WMnPd4 in P4/mmm was studied in PBEsol (remark: not the ground state), where its cell volume (6 atoms) equals 87.18 Å³ and its volume per atom equals 14.53 Å³.

Within OFR2, HfCo₄Al₅ in P4/mmm is found to have a cell volume of 125.2 Å³ and a number of formula units Z of 1.

CuMgF₆ in P312 was studied in r2SCAN, where its cell volume (Z = 1) equals 87.12 Å³.

Within r2SCAN, MnAl₂GeO₆ in R3 is found to have a unit cell volume (hexagonal axes, Z = 3) of 280.1 Å³.

Within r2SCAN, Au3Ti10N9 in P-3m1 is found to have a unit cell volume (Z = 1) of 240.5 Å³.

Within MACE-MPA-0 (machine-learned potential), Al₂SiO₅ in Cmcm is found to have a cell volume V of 303.5 Å³ and a number of formula units Z of 4.

Within PET-OMat-S (machine-learned potential), LaFe₂In₂B in P4/mmm is found to have a unit-cell volume of 105.6 Å³ and a number of atoms in the cell of 6.

Within PBE, hexagonal close-packed Li is found to have a volume of the conventional unit cell of 40.23 Å³, a number of atoms in the cell of 2 and a volume per atom of 20.12 Å³.